First-principles data

r2SCAN predicts that a (102)-oriented surface of In2CuAgS4 [I-4] (S termination above AgCuIn2S3, from the bulk band edges) has a CBM depth below vacuum of 4.99 eV. r2SCAN gives a (001)-oriented surface of triclinic Mo2GdKO8 (K termination above O, from the bulk band edges) a CBM depth below vacuum of 2.17 eV. HSE06 predicts that a (0001)-oriented surface of BaNi2As2O8 [R-3] (half a plane of Ba termination above O, from the bulk band edges) has a CBM depth below vacuum of 1.04 eV. r2SCAN predicts that the (101) surface of Zn3Se2S [Cc] (ending in Zn3Se2S over Zn3Se2S, from the bulk band edges) has a CBM depth below vacuum of 3.94 eV.